G0W0@r2SCAN gives Mg₃ZnTe₄ (P-43m) a calculated Eg (G0W0, target gap for shifting the spectrum) of 3.49 eV and a bandgap calculated with G0W0 of 3.49 eV.